Calculated properties

1. Zr3TiSb2 (space group Immm): r2SCAN meta-GGA TMF 435 K, paramagnetic Curie temperature θp -332 K, spin-wave bandwidth 328 meV
2. CaFe3O5 (space group Cmcm): r2SCAN meta-GGA TMF 620 K, paramagnetic Curie temperature θp -450 K, spin-wave bandwidth 100 meV, maximum spin-wave velocity 23 km s⁻¹, slowest spin-wave velocity vsw 10 km s⁻¹
3. NaCo2Mo2O10H3 (space group C2/m): r²SCAN+U TMF 13 K, paramagnetic Curie temperature θp -12 K, spin-wave bandwidth 2.6 meV, maximum spin-wave velocity 1.5 km s⁻¹
4. VP2O7 (space group P21): r²SCAN+U TMF 4.2 K, paramagnetic Curie temperature θp 4.2 K
5. strontium cobalt tungstate (space group C2/m): r²SCAN+U TMF 34 K, paramagnetic Curie temperature θp -35 K, spin-wave bandwidth 5.9 meV, maximum spin-wave velocity 6.9 km s⁻¹, slowest spin-wave velocity vsw 0.50 km s⁻¹
6. KVO(AsO4) (space group Pna21): r²SCAN+U TMF 57 K, paramagnetic Curie temperature θp 57 K
7. Ti2Se3 (space group R-3): r2SCAN meta-GGA TMF 109 K, paramagnetic Curie temperature θp 79 K, spin-wave bandwidth 228 meV
8. La3GaSi2 (space group Pnma): r2SCAN meta-GGA TMF 252 K, spin-wave bandwidth 373 meV
9. Ag2NiScF7 (space group Imm2): r²SCAN+U TMF 37 K, paramagnetic Curie temperature θp -37 K, spin-wave bandwidth 9.4 meV, maximum spin-wave velocity 5.2 km s⁻¹, slowest spin-wave velocity vsw 0.89 km s⁻¹